DFT results

1. Pd5Cu2In2 (space group Cmcm, No. 63), (110) surface: r2SCAN surface energy γ 1.5 J/m2
2. FeSn3Te (space group Pm-3m, No. 221): r²SCAN+rVV10 atomic volume 24 Å3/atom